Simulation summary

When GaAl2BAs4 in Pmm2 is calculated with PET-OMat-S (machine-learned potential), the cell volume V (Z = 1) is 167.8 Å³. When Er2Os2Al in #71 is calculated with r²SCAN, the unit cell volume is 199.4 Å³ and the number of formula units Z is 2.